Computed values

* Na₃Zn₂O₄ (#58): r²SCAN net moment per formula unit 0.73 μB
* Au2SO4 (I41/a): r²SCAN+rVV10 net moment 0.00 μB/formula unit